{"compound": "B4Sc", "space_group": "P4/mbm", "method": "r²SCAN", "ρλ figure of merit along the worst transport axis [×10⁻¹⁶ Ω m²]": 38.0}